Calculated properties

When trigonal ordered Mg<sub>0.5</sub>Hg<sub>0.5</sub>S (space group P3m1, #156) is calculated with r2SCAN + spin-orbit coupling (remark: The undoped crystal's own electrons and holes change the coefficient by 10 μV/K or more up to 10¹⁸ per cm³ at 900 K, and the second set's often at heavier doping and lower temperature too. Those values hang on the gap, and on giving electrons and holes the same relaxation time. r2SCAN usually makes a gap too narrow. HSE06 gives these bands a gap of 1.72 eV), the undoped electrical conductivity over relaxation time along the a axis at 600 K is 0.00011 ×10¹⁸ per Ω m s, the undoped electrical conductivity over relaxation time along the a axis at 900 K is 0.0075 ×10¹⁸ per Ω m s, the intrinsic c-axis conductivity per unit relaxation time (σ<sub>c</sub>/τ) at T = 600 K is 7e-05 ×10¹⁸ per Ω m s and the intrinsic c-axis conductivity per unit relaxation time (σ<sub>c</sub>/τ) at T = 900 K is 0.0049 ×10¹⁸ per Ω m s. When triclinic SnInSe<sub>3</sub> (space group P-1, #2) is calculated with HSE06 + spin-orbit coupling, the intrinsic σ/τ along the most conductive axis at 300 K is 190 ×10¹⁸ per Ω m s, the intrinsic σ/τ along the most conductive axis at 600 K is 200 ×10¹⁸ per Ω m s, the intrinsic σ/τ along the most conductive axis at 900 K is 200 ×10¹⁸ per Ω m s, the second-largest principal value of intrinsic σ/τ at 300 K is 41 ×10¹⁸ per Ω m s, the second-largest principal value of intrinsic σ/τ at 600 K is 40 ×10¹⁸ per Ω m s and the second-largest principal value of intrinsic σ/τ at 900 K is 39 ×10¹⁸ per Ω m s. When w-BAs is calculated with r2SCAN + spin-orbit coupling, the intrinsic σ/τ at 900 K is 0.0041 ×10¹⁸ per Ω m s. We ran r2SCAN + spin-orbit coupling on orthorhombic GeAsSe (space group Pnna, #52) and found that its undoped electrical conductivity over relaxation time along the a axis at 900 K is 0.00026 ×10¹⁸ per Ω m s, its conductivity-to-relaxation-time ratio (undoped, b direction, 900 K) is 0.00024 ×10¹⁸ per Ω m s and its intrinsic c-axis conductivity per unit relaxation time (σ<sub>c</sub>/τ) at T = 900 K is 0.00026 ×10¹⁸ per Ω m s. When orthorhombic VCuO<sub>4</sub> (space group Imma, #74) is calculated with HSE06 + spin-orbit coupling, the intrinsic σ/τ at 900 K is 0.00014 ×10¹⁸ per Ω m s. We ran r2SCAN + spin-orbit coupling on orthorhombic RhNbGe (space group Pnma, #62) (remark: The undoped crystal's own electrons and holes change the coefficient by 10 μV/K or more up to 10²¹ per cm³ at 300 K, up to 10²¹ at 600 K and up to 10²¹ at 900 K, and the second set's often at heavier doping and lower temperature too. Those values hang on the overlap, and on giving electrons and holes the same relaxation time. HSE06 gives these bands no gap) and found that its intrinsic c-axis conductivity per unit relaxation time (σ<sub>c</sub>/τ) at T = 300 K is 37 ×10¹⁸ per Ω m s, its intrinsic c-axis conductivity per unit relaxation time (σ<sub>c</sub>/τ) at T = 600 K is 39 ×10¹⁸ per Ω m s and its intrinsic c-axis conductivity per unit relaxation time (σ<sub>c</sub>/τ) at T = 900 K is 43 ×10¹⁸ per Ω m s. When trigonal HfSc<sub>2</sub>Ag<sub>2</sub>S<sub>6</sub> (space group P-31m, #162) is calculated with HSE06 + spin-orbit coupling, the undoped electrical conductivity over relaxation time along the a axis at 900 K is 0.00017 ×10¹⁸ per Ω m s and the intrinsic c-axis conductivity per unit relaxation time (σ<sub>c</sub>/τ) at T = 900 K is 0.00018 ×10¹⁸ per Ω m s. When orthorhombic SnLa<sub>2</sub>S<sub>5</sub> (space group Pbam, #55) is calculated with r2SCAN + spin-orbit coupling (remark: The undoped crystal's own electrons and holes change the coefficient by 10 μV/K or more up to 10¹⁸ per cm³ at 300 K, up to 10¹⁹ at 600 K and up to 10²⁰ at 900 K, and the second set's often at heavier doping and lower temperature too. Those values, of which some even have their sign reversed, hang on the gap, and on giving electrons and holes the same relaxation time. r2SCAN usually makes a gap too narrow. HSE06 gives these bands a gap of 0.60 eV), the undoped electrical conductivity over relaxation time along the a axis at 300 K is 0.030 ×10¹⁸ per Ω m s, the undoped electrical conductivity over relaxation time along the a axis at 600 K is 0.51 ×10¹⁸ per Ω m s, the undoped electrical conductivity over relaxation time along the a axis at 900 K is 1.5 ×10¹⁸ per Ω m s, the conductivity-to-relaxation-time ratio (undoped, b direction, 300 K) is 0.022 ×10¹⁸ per Ω m s, the conductivity-to-relaxation-time ratio (undoped, b direction, 600 K) is 0.43 ×10¹⁸ per Ω m s and the conductivity-to-relaxation-time ratio (undoped, b direction, 900 K) is 1.4 ×10¹⁸ per Ω m s. We ran HSE06 + spin-orbit coupling on monoclinic ScAuBaSe<sub>3</sub> (space group P2<sub>1</sub>/m, #11) and found that its intrinsic σ/τ along the most conductive axis at 600 K is 0.0022 ×10¹⁸ per Ω m s, its intrinsic σ/τ along the most conductive axis at 900 K is 0.060 ×10¹⁸ per Ω m s, its second-largest principal value of intrinsic σ/τ at 600 K is 0.0013 ×10¹⁸ per Ω m s, its second-largest principal value of intrinsic σ/τ at 900 K is 0.037 ×10¹⁸ per Ω m s, its undoped conductivity-to-relaxation-time ratio in the third most conductive principal direction at 600 K is 0.00021 ×10¹⁸ per Ω m s and its undoped conductivity-to-relaxation-time ratio in the third most conductive principal direction at 900 K is 0.0048 ×10¹⁸ per Ω m s. When orthorhombic Al<sub>4</sub>CoLa (space group Pmma, #51) is calculated with HSE06 + spin-orbit coupling, the undoped electrical conductivity over relaxation time along the a axis at 300 K is 53 ×10¹⁸ per Ω m s, the undoped electrical conductivity over relaxation time along the a axis at 600 K is 62 ×10¹⁸ per Ω m s, the undoped electrical conductivity over relaxation time along the a axis at 900 K is 72 ×10¹⁸ per Ω m s, the conductivity-to-relaxation-time ratio (undoped, b direction, 300 K) is 44 ×10¹⁸ per Ω m s, the conductivity-to-relaxation-time ratio (undoped, b direction, 600 K) is 50 ×10¹⁸ per Ω m s and the conductivity-to-relaxation-time ratio (undoped, b direction, 900 K) is 59 ×10¹⁸ per Ω m s. When orthorhombic CdHg<sub>2</sub>S<sub>3</sub> (space group Cmc2<sub>1</sub>, #36) is calculated with HSE06 + spin-orbit coupling, the intrinsic σ/τ at 600 K is 0.00024 ×10¹⁸ per Ω m s and the intrinsic σ/τ at 900 K is 0.012 ×10¹⁸ per Ω m s. When tetragonal AgYTe<sub>2</sub> (space group P-42<sub>1</sub>m, #113) is calculated with HSE06 + spin-orbit coupling, the undoped electrical conductivity over relaxation time along the a axis at 900 K is 0.0011 ×10¹⁸ per Ω m s and the intrinsic c-axis conductivity per unit relaxation time (σ<sub>c</sub>/τ) at T = 900 K is 0.0017 ×10¹⁸ per Ω m s. When tetragonal ordered Mg<sub>0.2</sub>Cd<sub>0.8</sub>Se (space group I-4, #82) is calculated with r2SCAN + spin-orbit coupling, the intrinsic σ/τ at 900 K is 0.0011 ×10¹⁸ per Ω m s. When orthorhombic SnTe (space group Pnma, #62) is calculated with HSE06 + spin-orbit coupling, the undoped electrical conductivity over relaxation time along the a axis at 600 K is 0.35 ×10¹⁸ per Ω m s, the undoped electrical conductivity over relaxation time along the a axis at 900 K is 2.0 ×10¹⁸ per Ω m s, the conductivity-to-relaxation-time ratio (undoped, b direction, 300 K) is 0.0015 ×10¹⁸ per Ω m s, the conductivity-to-relaxation-time ratio (undoped, b direction, 600 K) is 0.14 ×10¹⁸ per Ω m s and the conductivity-to-relaxation-time ratio (undoped, b direction, 900 K) is 0.80 ×10¹⁸ per Ω m s. When β-MoSi<sub>2</sub> is calculated with HSE06 + spin-orbit coupling, the undoped electrical conductivity over relaxation time along the a axis at 300 K is 8.4e-05 ×10¹⁸ per Ω m s, the undoped electrical conductivity over relaxation time along the a axis at 600 K is 0.043 ×10¹⁸ per Ω m s, the undoped electrical conductivity over relaxation time along the a axis at 900 K is 0.43 ×10¹⁸ per Ω m s, the intrinsic c-axis conductivity per unit relaxation time (σ<sub>c</sub>/τ) at T = 300 K is 8.5e-05 ×10¹⁸ per Ω m s, the intrinsic c-axis conductivity per unit relaxation time (σ<sub>c</sub>/τ) at T = 600 K is 0.043 ×10¹⁸ per Ω m s and the intrinsic c-axis conductivity per unit relaxation time (σ<sub>c</sub>/τ) at T = 900 K is 0.45 ×10¹⁸ per Ω m s. When monoclinic Zn<sub>2</sub>Cd<sub>2</sub>Te<sub>3</sub>Se (space group C2, #5) is calculated with r2SCAN + spin-orbit coupling, the intrinsic σ/τ along the most conductive axis at 600 K is 4.8e-05 ×10¹⁸ per Ω m s, the intrinsic σ/τ along the most conductive axis at 900 K is 0.0036 ×10¹⁸ per Ω m s, the second-largest principal value of intrinsic σ/τ at 600 K is 4.5e-05 ×10¹⁸ per Ω m s, the second-largest principal value of intrinsic σ/τ at 900 K is 0.0035 ×10¹⁸ per Ω m s, the undoped conductivity-to-relaxation-time ratio in the third most conductive principal direction at 600 K is 4.2e-05 ×10¹⁸ per Ω m s and the undoped conductivity-to-relaxation-time ratio in the third most conductive principal direction at 900 K is 0.0033 ×10¹⁸ per Ω m s. When orthorhombic MgCaGe (space group Pnma, #62) is calculated with HSE06 + spin-orbit coupling, the undoped electrical conductivity over relaxation time along the a axis at 300 K is 0.015 ×10¹⁸ per Ω m s, the undoped electrical conductivity over relaxation time along the a axis at 600 K is 0.45 ×10¹⁸ per Ω m s, the undoped electrical conductivity over relaxation time along the a axis at 900 K is 1.7 ×10¹⁸ per Ω m s and the conductivity-to-relaxation-time ratio (undoped, b direction, 900 K) is 1.6 ×10¹⁸ per Ω m s. When hexagonal Rh<sub>3</sub>LaSi<sub>2</sub> (space group P6/mmm, #191) is calculated with r2SCAN + spin-orbit coupling (remark: The undoped crystal's own electrons and holes change the coefficient by 10 μV/K or more up to 10²¹ per cm³ at 300 K, up to 10²¹ at 600 K and up to 10²¹ at 900 K, and the second set's often at heavier doping and lower temperature too. Those values, of which some even have their sign reversed, hang on the overlap, and on giving electrons and holes the same relaxation time), the undoped electrical conductivity over relaxation time along the a axis at 300 K is 160 ×10¹⁸ per Ω m s, the undoped electrical conductivity over relaxation time along the a axis at 600 K is 160 ×10¹⁸ per Ω m s, the undoped electrical conductivity over relaxation time along the a axis at 900 K is 160 ×10¹⁸ per Ω m s, the intrinsic c-axis conductivity per unit relaxation time (σ<sub>c</sub>/τ) at T = 300 K is 1100 ×10¹⁸ per Ω m s, the intrinsic c-axis conductivity per unit relaxation time (σ<sub>c</sub>/τ) at T = 600 K is 1100 ×10¹⁸ per Ω m s and the intrinsic c-axis conductivity per unit relaxation time (σ<sub>c</sub>/τ) at T = 900 K is 1100 ×10¹⁸ per Ω m s. We ran r2SCAN + spin-orbit coupling on Cd2SeS (space group P3m1) and found that its intrinsic σ/τ at 600 K is 4.7e-05 ×10¹⁸ per Ω m s and its intrinsic σ/τ at 900 K is 0.0038 ×10¹⁸ per Ω m s. When monoclinic In<sub>2</sub>Cu<sub>2</sub>Te<sub>3</sub>S (space group C2, #5) is calculated with r2SCAN + spin-orbit coupling (remark: The undoped crystal's own electrons and holes change the coefficient by 10 μV/K or more up to 10¹⁸ per cm³ at 600 K and up to 10¹⁹ at 900 K, and the second set's often at heavier doping and lower temperature too. Those values, of which some even have their sign reversed, hang on the gap, and on giving electrons and holes the same relaxation time. r2SCAN usually makes a gap too narrow. HSE06 gives these bands a gap of 0.85 eV), the undoped conductivity-to-relaxation-time ratio in the third most conductive principal direction at 300 K is 0.0012 ×10¹⁸ per Ω m s, the undoped conductivity-to-relaxation-time ratio in the third most conductive principal direction at 600 K is 0.089 ×10¹⁸ per Ω m s and the undoped conductivity-to-relaxation-time ratio in the third most conductive principal direction at 900 K is 0.45 ×10¹⁸ per Ω m s. We ran r2SCAN + spin-orbit coupling on Cu3Mg2SbO6 (space group R-3c) (remark: The undoped crystal's own electrons and holes change the coefficient by 10 μV/K or more up to 10¹⁸ per cm³ at 900 K, and the second set's often at heavier doping and lower temperature too. Those values hang on the gap, and on giving electrons and holes the same relaxation time. r2SCAN usually makes a gap too narrow. HSE06 gives these bands a gap of 2.50 eV) and found that its intrinsic σ/τ at 900 K is 0.0024 ×10¹⁸ per Ω m s. When monoclinic Cu<sub>2</sub>Te<sub>2</sub>Se<sub>5</sub> (space group C2/m, #12) is calculated with r2SCAN + spin-orbit coupling (remark: The undoped crystal's own electrons and holes change the coefficient by 10 μV/K or more up to 10²¹ per cm³ at 300 K, up to 10²¹ at 600 K and up to 10²¹ at 900 K, and the second set's often at heavier doping and lower temperature too. Those values hang on the overlap, and on giving electrons and holes the same relaxation time. r2SCAN can close a real gap), the intrinsic σ/τ along the most conductive axis at 300 K is 30 ×10¹⁸ per Ω m s, the intrinsic σ/τ along the most conductive axis at 600 K is 40 ×10¹⁸ per Ω m s, the intrinsic σ/τ along the most conductive axis at 900 K is 50 ×10¹⁸ per Ω m s, the second-largest principal value of intrinsic σ/τ at 300 K is 19 ×10¹⁸ per Ω m s, the second-largest principal value of intrinsic σ/τ at 600 K is 25 ×10¹⁸ per Ω m s and the second-largest principal value of intrinsic σ/τ at 900 K is 30 ×10¹⁸ per Ω m s. We ran r2SCAN + spin-orbit coupling on SnO (space group Pmn21) and found that its undoped electrical conductivity over relaxation time along the a axis at 900 K is 0.00045 ×10¹⁸ per Ω m s, its conductivity-to-relaxation-time ratio (undoped, b direction, 900 K) is 0.00034 ×10¹⁸ per Ω m s and its intrinsic c-axis conductivity per unit relaxation time (σ<sub>c</sub>/τ) at T = 900 K is 0.00022 ×10¹⁸ per Ω m s. When La3SnO6 (space group Cmc21) is calculated with r2SCAN + spin-orbit coupling (remark: The undoped crystal's own electrons and holes change the coefficient by 10 μV/K or more up to 10²⁰ per cm³ at 300 K, up to 10²⁰ at 600 K and up to 10²¹ at 900 K, and the second set's often at heavier doping and lower temperature too. Those values, of which some even have their sign reversed, hang on the overlap, and on giving electrons and holes the same relaxation time. r2SCAN can close a real gap. HSE06 gives these bands no gap), the intrinsic σ/τ at 300 K is 30 ×10¹⁸ per Ω m s, the intrinsic σ/τ at 600 K is 33 ×10¹⁸ per Ω m s and the intrinsic σ/τ at 900 K is 34 ×10¹⁸ per Ω m s. When orthorhombic ZrCoCuS<sub>4</sub> (space group Imma, #74) is calculated with r2SCAN + spin-orbit coupling (remark: The undoped crystal's own electrons and holes change the coefficient by 10 μV/K or more up to 10¹⁸ per cm³ at 300 K, up to 10²⁰ at 600 K and up to 10²⁰ at 900 K, and the second set's often at heavier doping and lower temperature too. Those values, of which some even have their sign reversed, hang on the gap, and on giving electrons and holes the same relaxation time. r2SCAN usually makes a gap too narrow), the intrinsic σ/τ at 300 K is 0.012 ×10¹⁸ per Ω m s, the intrinsic σ/τ at 600 K is 0.65 ×10¹⁸ per Ω m s and the intrinsic σ/τ at 900 K is 3.1 ×10¹⁸ per Ω m s. We ran r2SCAN + spin-orbit coupling on K3BaCu7S6 (space group C2/m) (remark: The undoped crystal's own electrons and holes change the coefficient by 10 μV/K or more up to 10¹⁸ per cm³ at 300 K, up to 10¹⁹ at 600 K and up to 10²⁰ at 900 K, and the second set's often at heavier doping and lower temperature too. Those values, of which some even have their sign reversed, hang on the gap, and on giving electrons and holes the same relaxation time. r2SCAN usually makes a gap too narrow. HSE06 gives these bands a gap of 1.12 eV) and found that its intrinsic σ/τ along the most conductive axis at 300 K is 0.010 ×10¹⁸ per Ω m s, its intrinsic σ/τ along the most conductive axis at 600 K is 0.56 ×10¹⁸ per Ω m s, its intrinsic σ/τ along the most conductive axis at 900 K is 2.5 ×10¹⁸ per Ω m s, its second-largest principal value of intrinsic σ/τ at 300 K is 0.010 ×10¹⁸ per Ω m s, its second-largest principal value of intrinsic σ/τ at 600 K is 0.55 ×10¹⁸ per Ω m s and its second-largest principal value of intrinsic σ/τ at 900 K is 2.4 ×10¹⁸ per Ω m s. When orthorhombic InScTe<sub>3</sub> (space group Cmc2<sub>1</sub>, #36) is calculated with r2SCAN + spin-orbit coupling (remark: The undoped crystal's own electrons and holes change the coefficient by 10 μV/K or more up to 10¹⁸ per cm³ at 600 K and up to 10¹⁹ at 900 K, and the second set's often at heavier doping and lower temperature too. Those values hang on the gap, and on giving electrons and holes the same relaxation time. r2SCAN usually makes a gap too narrow. HSE06 gives these bands a gap of 0.86 eV), the undoped electrical conductivity over relaxation time along the a axis at 300 K is 0.00016 ×10¹⁸ per Ω m s, the undoped electrical conductivity over relaxation time along the a axis at 600 K is 0.047 ×10¹⁸ per Ω m s, the undoped electrical conductivity over relaxation time along the a axis at 900 K is 0.40 ×10¹⁸ per Ω m s, the conductivity-to-relaxation-time ratio (undoped, b direction, 300 K) is 0.00010 ×10¹⁸ per Ω m s, the conductivity-to-relaxation-time ratio (undoped, b direction, 600 K) is 0.028 ×10¹⁸ per Ω m s and the conductivity-to-relaxation-time ratio (undoped, b direction, 900 K) is 0.22 ×10¹⁸ per Ω m s. When hexagonal CuH (space group P6<sub>3</sub>mc, #186) is calculated with r2SCAN + spin-orbit coupling (remark: The undoped crystal's own electrons and holes change the coefficient by 10 μV/K or more up to 10¹⁸ per cm³ at 600 K and up to 10¹⁹ at 900 K, and the second set's often at heavier doping and lower temperature too. Those values hang on the gap, and on giving electrons and holes the same relaxation time. r2SCAN usually makes a gap too narrow. HSE06 gives these bands a gap of 1.46 eV), the undoped electrical conductivity over relaxation time along the a axis at 600 K is 0.0055 ×10¹⁸ per Ω m s, the undoped electrical conductivity over relaxation time along the a axis at 900 K is 0.11 ×10¹⁸ per Ω m s, the intrinsic c-axis conductivity per unit relaxation time (σ<sub>c</sub>/τ) at T = 600 K is 0.026 ×10¹⁸ per Ω m s and the intrinsic c-axis conductivity per unit relaxation time (σ<sub>c</sub>/τ) at T = 900 K is 0.49 ×10¹⁸ per Ω m s. When luzonite Ga<sub>0.75</sub>Al<sub>0.25</sub>As (space group P-43m, #215) is calculated with r2SCAN + spin-orbit coupling, the intrinsic σ/τ at 600 K is 3.4e-05 ×10¹⁸ per Ω m s and the intrinsic σ/τ at 900 K is 0.0035 ×10¹⁸ per Ω m s. We ran HSE06 + spin-orbit coupling on monoclinic ordered SnSe<sub>0.25</sub>S<sub>0.75</sub> (space group Pm, #6) and found that its intrinsic σ/τ along the most conductive axis at 600 K is 0.00059 ×10¹⁸ per Ω m s, its intrinsic σ/τ along the most conductive axis at 900 K is 0.024 ×10¹⁸ per Ω m s, its second-largest principal value of intrinsic σ/τ at 600 K is 0.00042 ×10¹⁸ per Ω m s, its second-largest principal value of intrinsic σ/τ at 900 K is 0.017 ×10¹⁸ per Ω m s, its undoped conductivity-to-relaxation-time ratio in the third most conductive principal direction at 600 K is 0.00015 ×10¹⁸ per Ω m s and its undoped conductivity-to-relaxation-time ratio in the third most conductive principal direction at 900 K is 0.0080 ×10¹⁸ per Ω m s. We ran HSE06 + spin-orbit coupling on monoclinic Ag<sub>2</sub>CO<sub>3</sub> and found that its intrinsic σ/τ along the most conductive axis at 900 K is 0.00014 ×10¹⁸ per Ω m s and its second-largest principal value of intrinsic σ/τ at 900 K is 8.8e-05 ×10¹⁸ per Ω m s. We ran HSE06 + spin-orbit coupling on monoclinic SnAg<sub>2</sub>BaSe<sub>2</sub>S<sub>2</sub> (space group C2, #5) and found that its intrinsic σ/τ at 600 K is 4.2e-05 ×10¹⁸ per Ω m s and its intrinsic σ/τ at 900 K is 0.0029 ×10¹⁸ per Ω m s.